{"compound": "CoCuF6", "space_group": "C2, no. 5", "method": "r²SCAN+U", "magnetic moment per formula unit [μB]": 6.0}
{"compound": "NbCo2Ni", "space_group": "R-3m", "method": "r²SCAN", "remark": "the magnetic order is undecided", "net moment [μB/formula unit]": 0.95}
{"compound": "CrIn3Bi12O28", "space_group": "P1, no. 1", "method": "r²SCAN", "remark": "the magnetic order is undecided", "total spin moment [μB/formula unit]": 1.00}
{"compound": "Co6ZrHfSc4", "space_group": "I4/mmm, no. 139", "method": "r²SCAN", "remark": "another spin order may be lower", "total spin moment [μB per formula unit]": 2.66}
{"compound": "Sr2FeSbO6", "space_group": "C2/m", "method": "r²SCAN+U", "total spin moment per formula unit [μB]": 0.00}
{"compound": "OsMo4Ta3Hf4", "space_group": "Amm2, no. 38", "method": "r²SCAN", "net moment [μB/formula unit]": 0.00}
{"compound": "OsFeO4", "space_group": "I41md, no. 109", "method": "r²SCAN+U", "net moment per formula unit [μB]": 0.00}
{"compound": "Ta2SrN4", "space_group": "P2/c, no. 13", "method": "r²SCAN+rVV10", "total spin moment [μB per formula unit]": 0.00}
{"compound": "Pt5TiSi", "space_group": "Cmcm, no. 63", "method": "r²SCAN", "magnetic moment per formula unit [μB]": 0.00}
{"compound": "Ga2BeO4", "space_group": "I-4, no. 82", "method": "r²SCAN", "magnetic moment [μB per formula unit]": 0.00}
{"compound": "Ba3ZnS4", "space_group": "P21/m", "method": "r²SCAN", "magnetic moment [μB per formula unit]": 0.00}
{"compound": "MnDySb2", "space_group": "P4/nmm, no. 129", "method": "r²SCAN", "remark": "another spin order may be lower", "total spin moment [μB/formula unit]": 4.62}
{"compound": "LaPt2Si", "space_group": "Cmcm", "method": "r²SCAN", "net magnetic moment [μB/formula unit]": 0.00}
{"compound": "ZrSe3", "space_group": "P21/m, no. 11", "method": "r²SCAN+rVV10", "total spin moment per formula unit [μB]": 0.00}
{"compound": "TaYPbSrO6", "space_group": "P42/n, no. 86", "method": "r²SCAN", "magnetic moment [μB per formula unit]": 0.00}
{"compound": "WReSi3", "space_group": "P4/nmm", "method": "r²SCAN", "total magnetic moment [μB/formula unit]": 0.00}
{"compound": "MgPrGe", "space_group": "P4/nmm, no. 129", "method": "r²SCAN", "remark": "4f moments left out", "magnetic moment [μB/formula unit]": 0.82}
{"compound": "CoMg3O4", "space_group": "Cmmm, no. 65", "method": "WC", "remark": "other calculations of this phase find no net moment", "net magnetic moment [μB/formula unit]": 3.00}
{"compound": "alpha-CdSO4", "space_group": "Pmn21, no. 31", "method": "r²SCANh", "magnetic moment per formula unit [μB]": 0.00}
{"compound": "Sn2MgF6", "space_group": "Fm-3m, no. 225", "method": "r²SCAN+rVV10", "net magnetic moment [μB per formula unit]": 0.00}
{"compound": "GaFeO3", "space_group": "R-3", "method": "PBE", "total spin moment [μB per formula unit]": 0.00}
{"compound": "Ti3Cu2Al3", "space_group": "P3m1", "method": "revTPSS", "remark": "another spin order may be lower", "net magnetic moment [μB per formula unit]": 1.65}
{"compound": "PtPdCd2Sm4O12", "space_group": "P-1, no. 2", "method": "HSEsol", "remark": "4f moments left out", "magnetic moment [μB/formula unit]": 0.00}
{"compound": "GaInCr2O8", "space_group": "Imm2, no. 44", "method": "HSE06", "remark": "another spin order may be lower", "total spin moment per formula unit [μB]": 2.00}